Q: What does r2SCAN give for amorphous Mg70Ag15Cu15 (remark: a learned potential made the glass)?
A: The electronic DOS g(EF) is 0.26 per eV per atom and the band-structure Sommerfeld coefficient γ_band is 0.72 ×10⁻⁴ k_B/K per atom.

Q: What does r2SCAN give for amorphous titanium-magnesium-zirconium-nitrogen (30 at.% Ti, 28 at.% Mg, 23 at.% Zr and 19 at.% N) (remark: a learned potential made the glass; some cells are partly ordered)?
A: The electronic DOS g(EF) is 0.71 per eV per atom and the band-structure Sommerfeld coefficient γ_band is 2.0 ×10⁻⁴ k_B/K per atom.

As measured, Tb (hcp, P63/mmc) has a density of 8.272 g/cm³. As measured, Tb (α′, Cmcm) has a Sommerfeld coefficient of 3.71 mJ/(mol K²).
Task: estimate the r2SCAN result for hexagonal terbium (Tb) in P63/mmc.
Answer: electronic DOS g(EF) 0.97 per eV per atom, Sommerfeld constant without mass enhancement 2.28 mJ/(mol K²), crystal density 8.16 g/cm^3 and net non-4f magnetic moment 0.00 μB per formula unit

Task: estimate the r2SCAN result for hexagonal SmCd2 in P6/mmm.
Answer: electronic DOS g(EF) 0.71 per eV per atom, Sommerfeld constant without mass enhancement 5.01 mJ/(mol K²), crystal density 8.28 g/cm^3 and net non-4f magnetic moment 0.24 μB per formula unit

Q: What does r2SCAN give for tetragonal Sm2Cu2In in P4/mbm?
A: The electronic DOS g(EF) is 0.71 per eV per atom, the Sommerfeld constant without mass enhancement is 8.30 mJ/(mol K²) and the crystal density is 8.19 g/cm^3.

Q: What does r2SCAN give for orthorhombic Ho6Co2Al in Immm?
A: The electronic DOS g(EF) is 0.63 per eV per atom, the Sommerfeld constant without mass enhancement is 13.41 mJ/(mol K²), the crystal density is 8.81 g/cm^3 and the net non-4f magnetic moment is 0.00 μB per formula unit.

Task: estimate the r2SCAN result for tetragonal Sm2CdGe2 in P4/mbm.
Answer: electronic DOS g(EF) 0.32 per eV per atom, Sommerfeld constant without mass enhancement 3.75 mJ/(mol K²) and crystal density 7.91 g/cm^3

Q: What does r2SCAN give for amorphous zirconium-silicon-boron alloy (79 at.% Zr, 8 at.% Si and 13 at.% B) (remark: a learned potential made the glass)?
A: The electronic DOS g(EF) is 0.89 per eV per atom and the band-structure Sommerfeld coefficient γ_band is 2.5 ×10⁻⁴ k_B/K per atom.

Q: What does r2SCAN give for amorphous Mo38Si31W18Ni13 (remark: a learned potential made the glass)?
A: The electronic DOS g(EF) is 0.55 per eV per atom and the band-structure Sommerfeld coefficient γ_band is 1.6 ×10⁻⁴ k_B/K per atom.

Task: estimate the r2SCAN result for amorphous zirconium-tungsten-silicon alloy (67 at.% Zr, 21 at.% W and 12 at.% Si) (remark: a learned potential made the glass).
Answer: electronic DOS g(EF) 0.92 per eV per atom and band-structure Sommerfeld coefficient γ_band 2.6 ×10⁻⁴ k_B/K per atom

Task: estimate the r2SCAN result for amorphous Ni2Pd2P alloy (remark: a learned potential made the glass).
Answer: electronic DOS g(EF) 0.61 per eV per atom and band-structure Sommerfeld coefficient γ_band 1.7 ×10⁻⁴ k_B/K per atom

Task: estimate the r2SCAN result for tetragonal Sm2MgGe2 in P4/mbm.
Answer: electronic DOS g(EF) 0.30 per eV per atom, Sommerfeld constant without mass enhancement 3.50 mJ/(mol K²) and crystal density 6.63 g/cm^3

Task: estimate the r2SCAN result for amorphous molybdenum-nickel alloy (65 at.% Mo and 35 at.% Ni) (remark: a learned potential made the glass).
Answer: electronic DOS g(EF) 0.88 per eV per atom and band-structure Sommerfeld coefficient γ_band 2.5 ×10⁻⁴ k_B/K per atom

Q: What does r2SCAN give for amorphous Zr4B alloy (remark: a learned potential made the glass)?
A: The electronic DOS g(EF) is 0.90 per eV per atom and the band-structure Sommerfeld coefficient γ_band is 2.5 ×10⁻⁴ k_B/K per atom.

Task: estimate the r2SCAN result for tetragonal TmMn12 in I-4m2.
Answer: electronic DOS g(EF) 0.34 per eV per atom, Sommerfeld constant without mass enhancement 10.5 mJ/(mol K²), crystal density 6.73 g/cm^3 and net non-4f magnetic moment 0.00 μB per formula unit

Task: estimate the r2SCAN result for amorphous copper-molybdenum alloy (58 at.% Cu and 42 at.% Mo) (remark: a learned potential made the glass; the alloy has partly unmixed; some cells are partly ordered).
Answer: electronic DOS g(EF) 0.58 per eV per atom and band-structure Sommerfeld coefficient γ_band 1.7 ×10⁻⁴ k_B/K per atom